[PBEsol] Y3SiN (space group Pm-3m) (remark: doubtful: two programs disagree under PBEsol): cell volume (5 atoms) = 100.3 Å³
[PBEsol] tetragonal TlSe (space group I4/mcm): cell volume V (16 atoms) = 441.0 Å³
[r2SCAN] Tl2AlHf(AsO4)3 (space group P213): unit-cell volume = 1075 Å³, number of formula units Z = 4
[LDA] BaHfSe3 (space group Amm2): cell volume V = 269.4 Å³, number of atoms in the cell = 10
[PET-OMat-S (machine-learned potential)] K (space group Im-3m): unit cell volume = 145.7 Å³, number of atoms in the cell = 2
[r2SCAN+rVV10] Ga2O(CN2)2 (space group P-3): unit cell volume (Z = 6) = 610.2 Å³
[PET-OMAD-S (machine-learned potential)] CdZnTe2 (space group P3m1): volume of the conventional unit cell = 124.3 Å³, number of atoms in the cell = 4
[r2SCAN] Sc3IF8 (space group I4mm): unit cell volume = 437.3 Å³, number of formula units Z = 2, volume per atom = 18.22 Å³
[PET-MAD-S 1.6+D3(BJ) (machine-learned potential)] β-Zr2N2S: volume of the conventional unit cell = 144.2 Å³, number of atoms in the cell = 10
[r2SCAN] CaAs2N4 (space group Cc): conventional cell volume = 384.8 Å³, number of formula units Z = 4
[r2SCAN+D3(BJ)] ZrSeHCl (space group R3m): unit cell volume (hexagonal axes) = 215.3 Å³, number of formula units Z = 3
[r2SCAN] Ag2CuInS4 (space group Aem2): unit cell volume (Z = 4) = 702.3 Å³
[r2SCAN+D3(BJ)] TaMo4Se10 (space group P1): conventional cell volume = 308.4 Å³, number of atoms in the cell = 15
[r2SCAN] LaOsPO (space group P4/nmm): volume of the conventional unit cell = 139.8 Å³, number of formula units Z = 2
[r2SCAN] B2 YIn (space group Pm-3m): cell volume = 52.99 Å³, number of atoms in the cell = 2, volume per atom = 26.50 Å³
[r2SCAN] Co2Pt4AuCu (space group P4mm): volume of the unit cell = 113.1 Å³, number of atoms in the cell = 8